Computed values

Compound; Symmetry; Case; Functional; Result
Al4PtNiCo2; R-3m, No. 166; -; DFT (r2SCAN); average volume per atom 12 Å^3/atom
Bi2CaBa2; I-42d, No. 122; -; r²SCAN+rVV10; average volume per atom 41 Å^3/atom
C8O4Te2; Pnnm, No. 58; +2% biaxial strain in the (001) plane; r²SCAN+D3(BJ); "energy relative to the unstrained structure 0.879 meV atom⁻¹; average in-plane stress (σ_xx + σ_yy)/2 (tensile > 0) 0.403 GPa"
Cu2TlCsCl4 (010) surface; I222, No. 23; 7.9 Å film; DFT (r2SCAN); surface ionization energy 5.7 eV